Crystal; Symmetry; Theory; Result
AuZrTe5 (gold zirconium telluride); Cmcm; r2SCAN+rVV10; "unit cell volume 898.8 Å³; number of atoms in the cell 28"
CsRbCa2As2; P4mm; r2SCAN meta-GGA; "unit cell volume 217.7 Å³; number of formula units Z 1"
SrLu2HfO6 (strontium lutetium hafnium oxide); R-3; PET-OMat-S (machine-learned potential); unit cell volume (hexagonal axes, Z = 3) 452.4 Å³
intermetallic WNi3Cu2; P-3m1; r2SCAN meta-GGA; "unit cell volume 69.90 Å³; number of atoms in the cell 6; volume per atom 11.65 Å³"